## Hg3BiI3 (P31m, no. 157)
r2SCAN+rVV10 results
unit cell volume (7 atoms): 250.5 Å³
volume per atom: 35.78 Å³

## Zn3LiRbO4 (Cm, no. 8)
hybrid DFT (HSE06) results
unit cell volume (Z = 2): 229.7 Å³

## In2CoNi2 (P-3m1, no. 164)
PET-OMat-S (machine-learned potential) results
cell volume (5 atoms): 80.51 Å³

## InAg3Ba (I4mm, no. 107)
DFT (PBEsol) results
unit cell volume: 251.5 Å³
number of formula units Z: 2